r2SCAN meta-GGA run on ScSnNbO6 (space group P42nm) finished: isochoric heat capacity (50 K) = 18.0 J/(mol K), isochoric heat capacity (100 K) = 61.2 J/(mol K), isochoric heat capacity (200 K) = 131.4 J/(mol K), isochoric heat capacity (298 K) = 169.2 J/(mol K), isochoric heat capacity (600 K) = 207.0 J/(mol K), isochoric heat capacity (1000 K) = 217.8 J/(mol K)
PBEsol+DMFT run on AlZnNi (space group Imma) finished: electronic heat capacity coefficient γ = 2.310 mJ/(mol K²)
r2SCAN meta-GGA run on Pt4La2GeAs3 (space group P-4m2) finished: energy above hull = 64 meV/atom, cohesive energy = 5.33 eV/atom, states at Fermi level = 0.37 per eV per atom, unenhanced Sommerfeld coefficient = 8.7 mJ/(mol K²), density = 11.44 g/cm³, formation energy with spin-orbit coupling = -1.003 eV/atom
r2SCAN meta-GGA run on ThAu2Hg (space group Fm-3m) finished: energy above hull = 10 meV/atom, cohesive energy = 3.91 eV/atom, states at Fermi level = 0.51 per eV per atom, unenhanced Sommerfeld coefficient = 4.80 mJ/(mol K²), density = 15.21 g/cm³, formation energy with spin-orbit coupling = -0.617 eV/atom
r2SCAN+rVV10 run on YB (space group Cmcm) finished: vibrational entropy (50 K) = 3.6 J/(mol K), vibrational entropy (100 K) = 13.2 J/(mol K), vibrational entropy (200 K) = 31.2 J/(mol K), vibrational entropy (298 K) = 45.6 J/(mol K), vibrational entropy (600 K) = 75.6 J/(mol K), vibrational entropy (1000 K) = 100.0 J/(mol K)
r2SCAN+rVV10 run on rock-salt plutonium monotelluride (PuTe) finished: energy above hull = 0.0 meV/atom, cohesive energy = 4.55 eV/atom, states at Fermi level = 1.08 per eV per atom, unenhanced Sommerfeld coefficient = 5.08 mJ/(mol K²), density = 9.91 g/cm³, formation energy with spin-orbit coupling = -1.363 eV/atom [lab value: density = 10.33 g/cm³ (NaCl type, from X-ray cell)]
r2SCAN meta-GGA run on AgNiCa2 (space group Amm2) finished: energy above hull = 89 meV/atom, cohesive energy = 3.05 eV/atom, states at Fermi level = 0.43 per eV per atom, unenhanced Sommerfeld coefficient = 4.12 mJ/(mol K²), density = 4.25 g/cm³
r2SCAN meta-GGA run on AuPdMg2 (space group P4/mmm) finished: energy above hull = 1 meV/atom, cohesive energy = 3.40 eV/atom, states at Fermi level = 0.30 per eV per atom, unenhanced Sommerfeld coefficient = 2.84 mJ/(mol K²), density = 8.81 g/cm³, formation energy with spin-orbit coupling = -0.668 eV/atom